When La7Pt2S2 (Imm2) is calculated with r²SCAN, the energy above the hull (EAH) is 138 meV atom⁻¹, the cohesive energy per atom is 5.33 eV/atom, the mass density is 7.54 g/cm3 and the formation energy with SOC is -1.252 eV/atom.